First-principles data

## trigonal VCr$_2$MnTe$_6$ (P$\bar{3}$1m)
r2SCAN results
net magnetic moment: 12.06 μB/formula unit

## monoclinic CdTlO$_2$Cl (P2$_1$/m)
HSE06 results
net moment per formula unit: 0.00 μB

## InGa7O12 (P-1)
HSE06 results
magnetic moment: 0.00 μB per formula unit

## orthorhombic Ir$_5$Mn (Amm2)
r2SCAN results
total magnetic moment per formula unit: 0.00 μB

## LuScCl3 (C2/m)
HSEsol results
net magnetic moment: 0.00 μB per formula unit

## Fe3PtNi2 (P4/mmm)
LDA results
remark: another spin order may be lower
net moment: 9.80 μB/formula unit

## tetragonal ZnCu$_2$CrN (P4/mmm)
HSE06 results
remark: another spin order may be lower
net moment per formula unit: 3.06 μB

## Sr2CaONF (Pnma)
HSE06 results
net magnetic moment: 0.00 μB per formula unit

## PF3 (Pnma)
r2SCAN+rVV10 results
net magnetisation per formula unit: 0.00 μ_B

## monoclinic WLa$_2$O$_6$ (P2/c)
r2SCAN results
net magnetic moment: 0.00 μB/formula unit

## monoclinic AlScMg$_3$N$_4$ (P2/m)
r2SCAN results
net moment per formula unit: 0.00 μB

## monoclinic WMgTbLiN$_4$ (Pc)
r2SCAN results
remark: 4f moments left out
net moment: 0.00 μB/formula unit

## tetragonal Al$_2$CoPt$_2$FeMn$_2$ (P$\bar{4}$m2)
AM05 results
remark: another spin order may be lower
magnetic moment per formula unit: 9.01 μB

## monoclinic Cu$_2$BaKSb$_2$ (P2$_1$/c)
r2SCAN+rVV10 results
magnetic moment: 0.00 μB per formula unit

## orthorhombic MnSmCsSe$_3$ (Cmcm)
PBE results
remark: 4f moments left out
total spin moment per formula unit: 0.00 μB

## orthorhombic BeNi$_6$MnTe (Amm2)
r2SCAN+rVV10 results
remark: the magnetic order is undecided
total magnetic moment: 6.01 μB per formula unit

## rhombohedral BiRh$_3$NiY$_4$Te$_3$ (R3m)
r2SCAN+rVV10 results
magnetic moment: 0.00 μB per formula unit

## rhombohedral H$_3$OPbI$_3$ (R$\bar{3}$)
r2SCAN results
magnetic moment: 0.00 μB per formula unit

## tetragonal BiCd$_2$Li (P4/mmm)
r2SCAN results
net magnetic moment: 0.00 μB/formula unit

## tetragonal Co$_2$FeTi$_2$Sb$_2$ (P$\bar{4}$m2)
r2SCAN+rVV10 results
total spin moment: 2.23 μB per formula unit

## V3O (P21/m)
r2SCAN results
net moment per formula unit: 0.00 μB

## trigonal AlInTi$_4$N$_2$ (P$\bar{3}$m1)
r2SCAN results
net magnetic moment: 0.00 μB per formula unit

## tetragonal In$_2$TeS$_4$ (I$\bar{4}$)
r2SCAN+rVV10 results
total spin moment per formula unit: 0.00 μB

## In(OH)3 (Cc)
r2SCAN results
magnetic moment: 0.00 μB/formula unit

## monoclinic FeCH$_3$PO$_3$·H$_2$O (Pc)
r2SCAN+rVV10 results
total spin moment: 0.00 μB per formula unit

## cubic SmK$_3$Sb$_2$ (Ia$\bar{3}$)
r2SCAN+rVV10 results
remark: 4f moments left out
total spin moment: 0.00 μB/formula unit

## tetragonal Co$_3$Fe$_{13}$ (P4/mmm)
r2SCAN results
magnetic moment per formula unit: 39.69 μB

## orthorhombic Pt$_5$LaGe$_3$ (Cmcm)
PBEsol results
net magnetic moment: 0.00 μB/formula unit

## tetragonal Rh$_4$La$_2$As$_3$P (P$\bar{4}$m2)
r2SCAN results
total spin moment per formula unit: 0.00 μB

## monoclinic In$_2$AgCsTe$_4$ (C2/c)
r2SCAN+rVV10 results
net magnetic moment: 0.00 μB per formula unit

## cubic MnMgCs$_2$Cl$_6$ (Fm$\bar{3}$m)
r2SCAN+rVV10 results
net magnetic moment: 0.00 μB per formula unit

## tetragonal SnLa$_2$BaOS (P4/nmm)
r2SCAN+rVV10 results
total magnetic moment: 0.00 μB/formula unit